DFT results

Compound & Space group & System & Method & Laser power converter efficiency at a wavelength of 520 nm [%] \\
\hline
Tl$_{2}$GeS$_{3}$ & P$\bar{1}$ & light: 520, lifetime: 1, gap: G0W0, bands: semilocal & a photovoltaic cell's simulation (drift-diffusion, with G0W0's gap and AMSET on r2SCAN's bands) & 0.00 \\